Calculated properties

[HSE06+BSE] BaB2SnO6 (R-3), -0.5% biaxial strain in the (0001) plane: Eb (lowest direct exciton) = 0.949 eV, BSE refractive index at 589 nm = 1.847
[r2SCAN+rVV10] In2Te2S (C2/m, monoclinic): band-gap shift per unit pressure = 11.8 meV/GPa, calculated band gap volume deformation potential = -0.20 eV, bulk modulus (K) = 16.8 GPa
[r²SCAN] LaZn5 (P6/mmm): lanthanum 5d density of states at the Fermi energy per eV per lanthanum atom = 0.81, lanthanum 4f density of states at the Fermi energy per eV per lanthanum atom = 0.11, zinc 3d density of states at the Fermi energy per eV per zinc atom = 0.007
[GGA-PBEsol] SrYAgSe3 (Cmcm, orthorhombic): static εr = 18.0
[MACE-MPA-0 (machine-learned potential)] CaNi2LiZn2 (P-3m1, trigonal): formation energy = -0.17 eV per atom
[r2SCAN with HSE06 band edges] Ca4Si2O7F2 (P21/c, monoclinic), V_Si defect, crystallographic site 4e at (0.23, 0.19, 0.63), synthesis conditions most favoring the defect: formation energy E_f of the defect with charge -3 for a Fermi level at the top of the valence band = 15.87 eV, formation energy E_f of the defect with charge -4 for a Fermi level at the top of the valence band = 20.21 eV
[r²SCAN] Sc2TiZn3 (P4/mmm): volume = 17.4 Å3/atom
[r²SCAN] SrGaAsO (P63mc, hexagonal): net spin moment = 0.00 μB per atom
[r²SCAN] Ni2PdSn4 (R-3m, rhombohedral): volume = 19.1 Å3/atom
[r2SCAN with HSE06 band edges] c-elemental silicon, Na_Si defect, at the defect's most favorable μ limit: formation energy E_f of the defect with charge +1 for a Fermi level at the top of the valence band = 3.58 eV, formation energy E_f of the defect with charge -1 for a Fermi level at the top of the valence band = 5.06 eV, formation energy E_f of the defect with charge -2 for a Fermi level at the top of the valence band = 6.11 eV, formation energy E_f of the defect with charge -3 for a Fermi level at the top of the valence band = 7.92 eV
[r2SCAN+rVV10] C4H16Cl6N2Ti (Pnnm, orthorhombic): effective electron mass in the c direction = 3.5 m0
[r2SCAN with HSE06 band edges] chalcopyrite zinc germanium diarsenide, V_As defect, at the defect's most favorable μ limit (remark: further charges may be stable): ΔHf (EF = E_VBM + Eg/2) = 1.74 eV
[r2SCAN+rVV10] Y6CrTe2 (P-62m, hexagonal): magnitude of ms(Cr) with SOC = 3.49 μB
[HSE] monoclinic HfO2 (P21/c), Si on Hf's site next to interstitial O (remark: some electrons of Si_Hf–O_i(-4) may be the host's own; Si_Hf–O_i(-4) may not be converged): (−2/−4) CTL above the VBM = 5.34 eV, (−2/−4) CTL below the CBM = 0.34 eV
[r²SCAN] Mg2InSn (P4/mmm, tetragonal): 5p-projected electron count per Sn site in the occupied bands = 3.4, tin 5p band centre (filled states only, Fermi level at zero) = -2.95 eV
[DFT-LDA] RbPBr6 (C2/m): calculated VBM–CBM gap = 0.16 eV